Computed values

crystal & space group & case & functional & absolute Seebeck coefficient S(T = 300 K) at doping level N = 1e+18 cm⁻³ [μV K⁻¹] & absolute Seebeck coefficient S(T = 300 K) at doping level N = 1e+19 cm⁻³ [μV K⁻¹] & absolute Seebeck coefficient S(T = 300 K) at doping level N = 1e+20 cm⁻³ [μV K⁻¹] \\
\hline
Al2O3 & C2/m & electrons & HSE06 + SOC & -383 & -194 & -59 \\